Simulation summary

Crystal & Theory & Remark & Result \\
\hline
Bi₂Se₃(0001) with a WTe₂(001) overlayer & r²SCAN+rVV10 & this method failed a lab check: work of separation & interfacial work of separation 0.276 J/m2 \\
Mo(110) on an andalusite-type Al₂SiO₅(101) substrate & r²SCAN+rVV10 & this method failed a lab check: a work of adhesion's change between two substrates & interfacial work of separation 1.20 J/m2; W_adh (upper limit 2 × metal surface energy) 1.20 J/m2; contact angle 130 ° \\
Ni₃C(10-14) with a Pt(100) overlayer, lattice match 4 & r²SCAN+rVV10 & - & interfacial work of separation 4.28 J/m2; closest atomic contact across the interface 2.33 Å; work function of Pt minus that of Ni₃C 1.47 eV \\
HfO₂(001) [Pbca] with a cubic C(100) overlayer & r²SCAN+rVV10 & - & interfacial work of separation 2.52 J/m2; closest atomic contact across the interface 1.41 Å; interfacial dipole energy 1.07 eV \\
TmIn₃(111) with a Nb₄O₅(201) overlayer & r²SCAN+rVV10 & - & interfacial work of separation 1.75 J/m2; closest atomic contact across the interface 2.13 Å; work function of Nb₄O₅ minus that of TmIn₃ -0.19 eV \\
R-3m Bi2Te2S(0001) on R-3m GeSb2Te4(0001) & r²SCAN+rVV10 & - & interfacial work of separation 0.32 J/m2; closest atomic contact across the interface 3.91 Å \\
Im-3m Mo(100) on Fm-3m Pd(100), fit 2 & r²SCAN+rVV10 & - & interfacial work of separation 4.71 J/m2; closest atomic contact across the interface 2.49 Å; work function of Mo minus that of Pd -1.05 eV \\
P63/mmc Ti2AlC(0001) on P63/mmc Be(0001) & r²SCAN+rVV10 & - & interfacial work of separation 4.36 J/m2; closest atomic contact across the interface 2.43 Å; work function of Ti₂AlC minus that of Be -0.618 eV \\